| compound | symmetry | case | functional | result |
|---|---|---|---|---|
| tetragonal CuAgZn6 | P4/mmm | - | r²SCAN | volume-normalised absorption cross-section of a small spherical particle in water over 400–700 nm 8.7 μm²/μm³; volume-normalised absorption cross-section of a small spherical particle in water over 700–1350 nm 3.6 μm²/μm³ |
| orthorhombic Ta2Nb2AsN3 | Pmm2 | - | HSE06 | computed Eg (direct) 0.784 eV |
| clinoenstatite (MgSiO3) | P21/c | electrons | HSE06 + SOC | peak relaxation-time-normalized power factor at 300 K 2.7 ×10¹⁰ W/(m K² s); peak relaxation-time-normalized power factor at 600 K 7.6 ×10¹⁰ W/(m K² s); peak relaxation-time-normalized power factor at 900 K 14 ×10¹⁰ W/(m K² s) |
| trigonal RbScW2O8 | P-3m1 | - | r²SCAN | electron eff. mass (ab plane) 0.97 m₀; electron mass parallel to the c-axis 5.1 m₀ |
| tetragonal AlInAs2(100) [zincblende (110)] deposited on tetragonal ZnSnP2(110) | - | - | r2SCAN+rVV10 | interfacial work of separation 1.89 J/m^2; shortest interatomic distance across the interface 2.35 Å; interfacial dipole -0.06 eV |
| monoclinic InGa2Al3As4Sb2 | Cm | uniaxial strain ε = -1.5% along [100] | TASK | computed Eg (direct) 1.105 eV |
| rhombohedral PbCdSSe | R3m | - | PBEsol | CBM effective mass 0.21 m₀ |
| tetragonal LaPtAsO | P4/nmm | - | r²SCAN | density 9.39 g/cm^3 |